## monoclinic Cu2GeS3(010)
RPBE results
DFT (RPBE) adsorption energy for C*: 3.70 eV